Simulation summary

intermetallic Sc4IrPd2Sn (space group R-3m) by r²SCAN → mean Bader atomic volume of scandium 11.0 Å^3, mean Bader atomic volume of iridium 29.1 Å^3, mean Bader atomic volume of palladium 24.2 Å^3, mean Bader atomic volume of tin 28.0 Å^3
ordered Mg0.5Hg0.5Se (space group I-42d) by r2SCAN+rVV10 → mean Bader atomic volume of magnesium 6.8 Å^3, mean Bader atomic volume of mercury 26.9 Å^3, mean Bader atomic volume of selenium 38.0 Å^3
intermetallic Mg5Pd4Al4 (space group I4/m) by r²SCAN → mean Bader atomic volume of magnesium 6.8 Å^3, mean Bader atomic volume of palladium 36.5 Å^3, mean Bader atomic volume of aluminum 11.0 Å^3
As1 Cl6 Na1 Rb2 (space group I4/m) by r2SCAN+rVV10 → mean Bader atomic volume of rubidium 28.5 Å^3, mean Bader atomic volume of sodium 8.6 Å^3, mean Bader atomic volume of arsenic 13.6 Å^3, mean Bader atomic volume of chlorine 32.0 Å^3
KCaTbBr6 (space group P-31c) by r2SCAN+rVV10 → mean Bader atomic volume of potassium 22.2 Å^3, mean Bader atomic volume of calcium 13.7 Å^3, mean Bader atomic volume of terbium 16.4 Å^3, mean Bader atomic volume of bromine 43.2 Å^3
Ba6Cu2N (space group P21/c) by r²SCAN → mean Bader atomic volume of barium 40.1 Å^3, mean Bader atomic volume of copper 47.1 Å^3, mean Bader atomic volume of nitrogen 19.9 Å^3
C20H12N2O2 (space group P-1) by r2SCAN+rVV10 → mean Bader atomic volume of carbon 9.6 Å^3, mean Bader atomic volume of hydrogen 5.9 Å^3, mean Bader atomic volume of oxygen 16.6 Å^3, mean Bader atomic volume of nitrogen 12.7 Å^3
BaBr3 (barium bromide) (space group P21/m) by r2SCAN+rVV10 → mean Bader atomic volume of barium 27.0 Å^3, mean Bader atomic volume of bromine 34.6 Å^3
C2H10F4MoN2O2 (space group P-1) by r2SCAN+U+rVV10 → mean Bader atomic volume of nitrogen 12.2 Å^3, mean Bader atomic volume of hydrogen 3.7 Å^3, mean Bader atomic volume of molybdenum 8.8 Å^3, mean Bader atomic volume of carbon 7.7 Å^3, mean Bader atomic volume of oxygen 17.8 Å^3, mean Bader atomic volume of fluorine 15.1 Å^3
intermetallic Ni8Pt3Ga (space group Cm) by r²SCAN → mean Bader atomic volume of nickel 10.7 Å^3, mean Bader atomic volume of platinum 16.5 Å^3, mean Bader atomic volume of gallium 10.9 Å^3
Rb3Sc3HfS8 (space group R-3m) by r2SCAN+rVV10 → mean Bader atomic volume of rubidium 26.6 Å^3, mean Bader atomic volume of scandium 10.1 Å^3, mean Bader atomic volume of hafnium 12.3 Å^3, mean Bader atomic volume of sulfur 30.5 Å^3
SrRuIrGe2 (strontium ruthenium iridium germanide) (space group I-4m2) by r²SCAN → mean Bader atomic volume of strontium 17.7 Å^3, mean Bader atomic volume of ruthenium 19.4 Å^3, mean Bader atomic volume of iridium 22.5 Å^3, mean Bader atomic volume of germanium 18.0 Å^3
intermetallic Pd2Cu3Ag2 (space group C2/m) by r²SCAN → mean Bader atomic volume of palladium 16.3 Å^3, mean Bader atomic volume of copper 11.8 Å^3, mean Bader atomic volume of silver 15.5 Å^3
intermetallic MoCrNi6 (space group Fmmm) by r²SCAN → mean Bader atomic volume of molybdenum 13.2 Å^3, mean Bader atomic volume of chromium 9.8 Å^3, mean Bader atomic volume of nickel 11.2 Å^3
Cl3 Mo1 Se1 (space group C2/c) by r2SCAN+U+rVV10 → mean Bader atomic volume of molybdenum 13.0 Å^3, mean Bader atomic volume of selenium 26.4 Å^3, mean Bader atomic volume of chlorine 28.0 Å^3
intermetallic Y2RhPt3Ga4 (space group P-4m2) by r²SCAN → mean Bader atomic volume of yttrium 15.6 Å^3, mean Bader atomic volume of rhodium 19.7 Å^3, mean Bader atomic volume of platinum 25.0 Å^3, mean Bader atomic volume of gallium 13.9 Å^3
La2Pd4AsP3 (space group P-4m2) by r²SCAN → mean Bader atomic volume of lanthanum 20.8 Å^3, mean Bader atomic volume of palladium 17.7 Å^3, mean Bader atomic volume of arsenic 17.8 Å^3, mean Bader atomic volume of phosphorus 18.0 Å^3
Rb2AgTaS4 (space group Fddd) by r2SCAN+rVV10 → mean Bader atomic volume of rubidium 28.7 Å^3, mean Bader atomic volume of silver 22.1 Å^3, mean Bader atomic volume of tantalum 14.1 Å^3, mean Bader atomic volume of sulfur 34.5 Å^3
HgSb2 (space group I41/amd) by r2SCAN+rVV10 → mean Bader atomic volume of mercury 25.7 Å^3, mean Bader atomic volume of antimony 27.2 Å^3
NiSn2 (space group Cmce) by r²SCAN → mean Bader atomic volume of nickel 14.5 Å^3, mean Bader atomic volume of tin 22.0 Å^3
Ba2PdZn4Si3 (space group P-4m2) by r²SCAN → mean Bader atomic volume of barium 24.6 Å^3, mean Bader atomic volume of palladium 21.6 Å^3, mean Bader atomic volume of zinc 16.1 Å^3, mean Bader atomic volume of silicon 23.2 Å^3
As1 H1 K2 (space group Cmcm) by r2SCAN+rVV10 → mean Bader atomic volume of potassium 25.3 Å^3, mean Bader atomic volume of arsenic 54.2 Å^3, mean Bader atomic volume of hydrogen 12.0 Å^3
intermetallic Hf3Cu2Al7 (space group R-3m) by r²SCAN → mean Bader atomic volume of hafnium 17.2 Å^3, mean Bader atomic volume of copper 23.3 Å^3, mean Bader atomic volume of aluminum 13.5 Å^3
YRhPd2B (yttrium rhodium palladium boride) (space group P4/mmm) by r²SCAN → mean Bader atomic volume of yttrium 13.9 Å^3, mean Bader atomic volume of rhodium 18.8 Å^3, mean Bader atomic volume of palladium 18.4 Å^3, mean Bader atomic volume of boron 7.0 Å^3
Sc3Si5 (scandium silicide) (space group Fdd2) by r²SCAN → mean Bader atomic volume of scandium 11.1 Å^3, mean Bader atomic volume of silicon 20.5 Å^3
Fe1 Hf1 O6 Sb1 (space group P42nm) by r2SCAN+U → mean Bader atomic volume of iron 7.8 Å^3, mean Bader atomic volume of hafnium 9.9 Å^3, mean Bader atomic volume of antimony 8.9 Å^3, mean Bader atomic volume of oxygen 13.0 Å^3
intermetallic NiCu5Au6 (space group Immm) by r²SCAN → mean Bader atomic volume of nickel 11.0 Å^3, mean Bader atomic volume of copper 10.9 Å^3, mean Bader atomic volume of gold 17.9 Å^3
Ge2 In1 Se3 Y6 (space group C2/m) by r2SCAN+rVV10 → mean Bader atomic volume of yttrium 16.5 Å^3, mean Bader atomic volume of indium 37.4 Å^3, mean Bader atomic volume of germanium 34.8 Å^3, mean Bader atomic volume of selenium 32.6 Å^3
CaAgSb (space group P63/mmc) by r2SCAN+rVV10 → mean Bader atomic volume of calcium 14.8 Å^3, mean Bader atomic volume of silver 24.6 Å^3, mean Bader atomic volume of antimony 36.3 Å^3
Sr5Ga2 (space group Ibam) by r²SCAN → mean Bader atomic volume of strontium 26.4 Å^3, mean Bader atomic volume of gallium 64.0 Å^3
intermetallic Zr6In5Al (space group Immm) by r²SCAN → mean Bader atomic volume of zirconium 18.2 Å^3, mean Bader atomic volume of indium 25.5 Å^3, mean Bader atomic volume of aluminum 21.2 Å^3
Yb3Pd4 (space group R-3) by r²SCAN → mean Bader atomic volume of ytterbium 15.3 Å^3, mean Bader atomic volume of palladium 23.6 Å^3